First-principles data

1. BaBe₂S₃ (space group Cmcm, #63): time-dependent r2SCAN main peak position of the TDDFT energy-loss function 23.2 eV